Sc3MgFe [Pmma] by r2SCAN+SOC -> orbital moments (spins along b, Fe) 0.048 μB
Ca2TaMoO6 [P21/m] by Boltzmann equation in r2SCAN+U (remark: without scattering by spins) -> ratio of the best direction's lattice thermal conductivity to the worst's at 300 K by the Boltzmann equation in r2SCAN+U 1.07, lattice thermal conductivity in its worst direction at 300 K by the Boltzmann equation in r2SCAN+U 5.21 W/(m K), mean lattice thermal conductivity in r2SCAN+U at 300 K 5.36 W/(m K)
K3CmAs2S8 [C2/c] by r2SCAN+rVV10 -> nearest neighbours (As–S) 2.13 Å, nearest neighbours (Cm–S) 2.82 Å, nearest neighbours (K–S) 3.12 Å
Hf2Zr2P [P-3m1] by hybrid DFT (HSE06) -> bulk modulus 108 GPa
PtSn(NH3)4Cl6 [Cmce] by r2SCAN+rVV10 -> energy above hull 33 meV/atom, cohesive energy 3.42 eV/atom, density 2.99 g/cm³, formation energy with spin-orbit coupling -0.724 eV/atom
trigonal antimony triiodide, interstitial Sb by r2SCAN+rVV10 with HSE06 band edges (remark: further charges may be stable) -> emission width at 300 K (hole capture at charge +2) 0.48 eV
BiCuNiSe3 [P212121] by hybrid DFT (HSE06) -> computed band gap 1.07 eV
ditungsten carbide [Pbcn] by PBEsol+SOC -> plasma energy (a) 4.6 eV, plasma energy (b) 3.7 eV, plasma energy (c) 4.5 eV
CaNi3In2 [P6/mmm] by PET-OMat-S (machine-learned potential) -> formation energy -0.18 eV per atom
NaCl-type KI (110)/monoclinic HfO2 (10-1) by r2SCAN+rVV10 -> work of separation 0.632 J/m², shortest distance across 2.65 Å, interface dipole 0.00760 eV
Sn2O3 [R-3], -1.2% biaxial strain in the (0001) plane by rVV10 -> lowest optical phonon at the zone centre (negative if imaginary) 109.6 cm⁻¹
Sr2ScTaO6 [P21/c], F on O's site, site 4e at 0.2 0.01 0.26 by hybrid DFT (HSE06) (remark: further charges may be stable) -> transition level above valence band (+1/0) 5.09 eV, transition level below conduction band (+1/0) 0.00 eV
Si(001)/TiSi(111) heterointerface with Sb atoms occupying Si sites, 1.12×10¹⁴ per cm² by DFT (r2SCAN) (remark: the reference site may not be converged; an idealized interface; this method failed its lab check) -> segregation energy (from the interior of Si) -0.86 eV, segregation energy (from the interior of TiSi) -1.57 eV, partition energy (inside TiSi less inside Si) 0.72 eV
BiF4 [I4/mmm] by r2SCAN+rVV10 -> layer ionisation energy 9.18 eV, layer electron affinity 7.73 eV, layer thickness between outermost nuclei 2.41 Å, layer strain when freed 0.0 %, layer spacing in the crystal 5.27 Å, shortest contact between layers 2.87 Å
Al2Te3Se2 [Cm] by DFT (r2SCAN) -> mean electronic relative permittivity 9.866, long-wavelength refractive index (mean over directions) 3.141
double perovskite barium nickel tungstate by r2SCAN+U -> formation energy -2.62 eV per atom
Mg2Zn2SSe3 [Pmm2] by DFT-PBEsol -> formation energy -0.97 eV per atom
K2NiF4-type dicalcium silicate by PET-OMat-S (machine-learned potential) -> lowest optical phonon at the zone centre (negative if imaginary) 194.0 cm⁻¹
Co6BGa2 [P-62m], spins ferromagnetic by DFT-PBEsol -> volume 10.6 Å³ per atom
Ag2Zn0.25Fe0.75SiS4 [Pc], substitutionally disordered alloy by DFT (r2SCAN) -> mixing energy 0.1 meV/atom, interaction parameter 0.003 eV per shared site, net spin moment 0.00 μB/atom, density 4.29 g/cm³, volume above Vegard's law 0.0 %
K2InSb [Pbcm] by hybrid DFT (HSE06) -> computed band gap 0.18 eV
uranium borocarbide [Cmcm] by DFT (r2SCAN) -> plasma frequency 1.87 eV, rms Fermi velocity 1.45 ×10⁵ m/s, resistivity times mean free path 22.2 ×10⁻¹⁶ Ω m², lowest plasma frequency 1.56 eV, highest plasma frequency 2.03 eV, resistivity times mean free path along best axis 19.8 ×10⁻¹⁶ Ω m²
Mn4SnTe8 [R-3m] by r2SCAN+rVV10 -> site moments (Sn) 0.05 μB
Sc3B4O [R-3m] by DFT (r2SCAN) -> shear modulus 183 GPa, Young's modulus 418 GPa